Compound; Space group; Functional; Remark; Lowest ω_opt(Γ) (< 0 if imaginary) [cm^-1]
AgRhMg4; P4/mmm; HSE; -; 63.18
Ga3InPSb3; Cm; MACE-MPA-0 (machine-learned potential); -; 28.18
Mn2Fe7; P-31m; PET-OMat-S (machine-learned potential); not the ground state; 115.3
NaFeO6Br; P312; MACE-MPA-0+D3(BJ) (machine-learned potential); doubtful: it relaxed to a cell whose proportions differ from the given one's by over 8%; 107.3